| crystal | symmetry | functional | valence-band separation E_v1 − E_v2 within the VBM spin channel [eV] |
|---|---|---|---|
| Co2La2O7 | No. 82 | r2SCAN+U | 0.00 |